Calculated properties

According to DFT (LDA), FeNb2TeS5 (Cm) (remark: doubtful) has a spin polarisation near the Fermi level of -66.45 %.
According to WC, Ca₂HfVN₄ (P2/m) (on the lattice of Ca2HfTaN4) has a spin polarisation near the Fermi level of 71.43 % and a largest spin moment on one atom of 0.758 μB.
At the DFT (r2SCAN) level, the S_{Br} defect in cubic potassium hexabromoosmate (16.7% S) (remark: doubtful: a missing or small moment may come from starting with too little spin, or none) shows a spin polarisation near the Fermi level of 54.87 %, a net spin moment of the cell of 1.012 μB and a largest spin moment on one atom of 0.531 μB.
According to DFT (r2SCAN), Pd2Co3Pt2Ni (I-4m2) (+0.75% biaxial strain in the (100) plane) has a spin polarisation near the Fermi level of -65.20 %, a largest spin moment on one atom of 2.228 μB and a mean in-plane stress, positive in tension of -0.192 GPa.
According to DFT (r2SCAN), Ni₅Pt₃Pd₆Al₂ (C2) has a spin polarisation near the Fermi level of -48.72 % and a largest spin moment on one atom of 0.895 μB.
According to DFT-PBEsol, the Fe_{Ni} defect in Sr₂NiCuSb₂ (P6̄m2) (1 in 4) has a spin polarisation near the Fermi level of -13.58 %, a net spin moment of the cell of 2.54 μB and a largest spin moment on one atom of 2.552 μB.
According to DFT (r2SCAN), Fe3IrN (Pm-3m) has a spin polarisation near the Fermi level of -62.57 %, a highest zone-centre vibration of the computed cell of 677.2 cm⁻¹ and a largest spin moment on one atom of 2.789 μB.
At the rVV10 level, CuAgIrBr₆ (R3) (-1.2% biaxial strain in the (0001) plane) (remark: doubtful: the smearing may have much effect on the result) shows a spin polarisation near the Fermi level of -41.46 % and a largest spin moment on one atom of 0.307 μB.